DFT results

Calculations on V2O3F in Amm2 with r2SCAN+U yield an E_hull of 1 meV atom⁻¹ and a theoretical density of 4.39 g cm⁻³. As measured, V2O3F (rutile, P42/mnm) has a density of 4.57 g/cm³ (X-ray density, X-ray cell).

With r²SCAN, we obtain for NaTeF5 in Pnma an E_hull of 0.0 meV atom⁻¹, an atomization energy per atom of 3.62 eV/atom, a theoretical density of 3.83 g cm⁻³ and a ΔHf (incl. SOC) of -2.508 eV/atom.

With r²SCAN, we obtain for CsNbO3 in P21/c an E_hull of 0.0 meV atom⁻¹, an atomization energy per atom of 5.86 eV/atom and a theoretical density of 4.79 g cm⁻³.

Calculations on Rb5NbO4F2 in Amm2 with r²SCAN yield an E_hull of 18 meV atom⁻¹, an atomization energy per atom of 4.45 eV/atom and a theoretical density of 3.79 g cm⁻³.

Calculations on AmBr2F in Cm with r2SCAN+rVV10 yield an E_hull of 0.0 meV atom⁻¹, an atomization energy per atom of 4.22 eV/atom, a theoretical density of 6.93 g cm⁻³ and a ΔHf (incl. SOC) of -2.633 eV/atom.

With r2SCAN+U+rVV10, we obtain for Fe(NO3)3·5H2O in P-1 an E_hull of 0.0 meV atom⁻¹ and a theoretical density of 2.20 g cm⁻³.

With r²SCAN, we obtain for Ca2AgBiS4 in Fmm2 an E_hull of 13 meV atom⁻¹, an atomization energy per atom of 4.02 eV/atom, a theoretical density of 4.73 g cm⁻³ and a ΔHf (incl. SOC) of -1.338 eV/atom.

With r2SCAN+rVV10, we obtain for C2H3N in Cmc2_1 an E_hull of 229 meV atom⁻¹, an atomization energy per atom of 4.55 eV/atom and a theoretical density of 1.21 g cm⁻³.

With r2SCAN+U, we obtain for InNpO4 in Cmmm an E_hull of 44 meV atom⁻¹ and a theoretical density of 8.37 g cm⁻³.

With r2SCAN+rVV10, we obtain for BaAg2Se2 in P-3m1 an E_hull of 18 meV atom⁻¹, an atomization energy per atom of 3.82 eV/atom and a theoretical density of 6.48 g cm⁻³.

With r²SCAN, we obtain for Rb2Zn3O4 in C2/c an E_hull of 0.0 meV atom⁻¹, an atomization energy per atom of 3.48 eV/atom and a theoretical density of 5.15 g cm⁻³.

With r2SCAN+rVV10, we obtain for PtF5 in C2/c an E_hull of 15 meV atom⁻¹, an atomization energy per atom of 3.08 eV/atom, a theoretical density of 6.44 g cm⁻³ and a ΔHf (incl. SOC) of -1.354 eV/atom.